- MgCuGaSn3As6 [P3m1]: r2SCAN+rVV10 unit-cell volume 268.8 Å³, number of atoms in the cell 12, volume per atom 22.40 Å³
- monoclinic TiMo6 [C2/m]: GGA-PBEsol volume of the unit cell 214.3 Å³, number of formula units Z 2
- rhombohedral CdGa4As4Te [R3m]: SOGGA volume of the conventional unit cell (hexagonal axes) 730.7 Å³, number of atoms in the cell 30
- monoclinic Pb5C4Ge [Cm]: PET-OMAD-S (machine-learned potential) conventional cell volume (Z = 2) 408.9 Å³
- orthorhombic La2ThHfO7 [Cmcm]: r2SCAN+rVV10 unit-cell volume (Z = 4) 659.1 Å³
- hexagonal SnO2 [P6_222]: GGA-PBE unit cell volume (9 atoms) 209.1 Å³
- cubic Bi3Fe5O12 [Ia-3d]: r2SCAN+U conventional cell volume (160 atoms) 2018 Å³
- orthorhombic K2PdSe10 [Pbam]: HSEsol volume of the unit cell 1499 Å³, number of formula units Z 4, volume per atom 28.83 Å³
- Ta4GaC2P [P-6m2]: MACE-MPA-0 (machine-learned potential) cell volume V 110.4 Å³, number of formula units Z 1
- HfZr2CN2 [Immm]: r²SCAN unit cell volume 146.9 Å³, number of formula units Z 2
- cubic CuMg [Pm-3m]: r2SCAN+D3(BJ) cell volume V 29.62 Å³, number of atoms in the cell 2
- wurtzite AlN: PET-OMat-S+D3(BJ) (machine-learned potential) volume of the conventional unit cell 41.61 Å³, number of formula units Z 2